Q: What does r²SCAN give for SrLuAgS3 in C2/m?
A: The E_above_hull is 13 meV atom⁻¹, the energy of cohesion is 4.81 eV atom⁻¹ and the D_calc is 5.70 g/cm³.

Q: What does r²SCAN give for Y2NiPtAl4 in Amm2?
A: The 3p orbital population per Al atom (occupied states) is 2.3 and the Al 3p-band center vs. EF (occupied states) is -2.94 eV.

Task: estimate the r²SCAN result for Ti3Ni2Pd3 in Immm.
Answer: maximum spin moment within an atomic sphere 0.71 μ_B

Q: What does r²SCAN with HSE06 band edges give for a phosphorus atom occupying a sulfur lattice site in sulvanite Cu3VS4?
A: The (0/-) CTL above the VBM is 0.94 eV and the (0/-) CTL below the CBM is 1.10 eV.